Computed values

crystal	symmetry	functional	result
Ra3CoN3 (radium cobalt nitride)	P63/m	r2SCAN meta-GGA	cohesive energy 3.80 eV/atom; states at Fermi level 0.59 per eV per atom; unenhanced Sommerfeld coefficient 9.66 mJ/(mol K²); density 7.40 g/cm³; formation energy with spin-orbit coupling -0.454 eV/atom
La-Co compound LaCo	R-3m	PBEsol+DMFT	electronic heat capacity coefficient γ 7.976 mJ/(mol K²)
HfZrPd2Cu2Ga2	P-4m2	r2SCAN meta-GGA	energy above hull 65 meV/atom; cohesive energy 4.75 eV/atom; states at Fermi level 0.33 per eV per atom; unenhanced Sommerfeld coefficient 6.32 mJ/(mol K²); density 10 g/cm³; formation energy with spin-orbit coupling -0.532 eV/atom
Ti2ZnN (titanium zinc nitride)	R-3m	PBEsol+DMFT	electronic heat capacity coefficient γ 8.464 mJ/(mol K²)
NaLiSe	P4/nmm	PET-OMAD-S (machine-learned potential)	entropy at 298.15 K 94.86 J/(mol K)
CaCrZr2N4 (calcium chromium zirconium nitride)	Cmcm	r2SCAN meta-GGA	energy above hull 139 meV/atom; cohesive energy 5.97 eV/atom; states at Fermi level 0.29 per eV per atom; unenhanced Sommerfeld coefficient 5.44 mJ/(mol K²); density 5.43 g/cm³
KNaPrNbO5	P4/nmm	r2SCAN meta-GGA	isochoric heat capacity (50 K) 37.8 J/(mol K); isochoric heat capacity (100 K) 90.9 J/(mol K); isochoric heat capacity (200 K) 152.1 J/(mol K); isochoric heat capacity (298 K) 181.8 J/(mol K); isochoric heat capacity (600 K) 211.5 J/(mol K); isochoric heat capacity (1000 K) 219.6 J/(mol K)
Yb-Pd-Al compound YbPd2Al3	P6/mmm	r2SCAN meta-GGA	energy above hull 0.0 meV/atom; cohesive energy 4.34 eV/atom; states at Fermi level 1.04 per eV per atom; unenhanced Sommerfeld coefficient 14.70 mJ/(mol K²); density 7.34 g/cm³; formation energy with spin-orbit coupling -0.850 eV/atom